We ran HSE06 on the cubic V₂SiO₄ (110) surface in Fd-3m (top layer half a layer of V, then O, from the bulk band edges) and found that its E_vac − E_VBM is 4.79 eV.
We ran r2SCAN with HSE06 band edges on arsenic at the silicon position in hexagonal molybdenum disilicide (at the allowed chemical potentials that minimize its formation energy) (remark: further charges may be stable) and found that its formation energy in the +1 charge state with the Fermi level at the valence band maximum is 1.12 eV and its formation energy in the 0 charge state with the Fermi level at the valence band maximum is 1.65 eV.
When Ba3O2(AsO4) in Cmc21 is calculated with r2SCAN, the principal EFG component Vzz at the As site is -1.17 ×10²¹ V/m², the As quadrupolar asymmetry parameter ηQ is 0.62, the abs(CQ) for As is 8.82 MHz and the highest pure quadrupole resonance frequency of arsenic is 4.69 MHz.
We ran r2SCAN+rVV10 on monoclinic LaKSiS₄ in P2₁/m and found that its volume is 25.3 Å3/atom.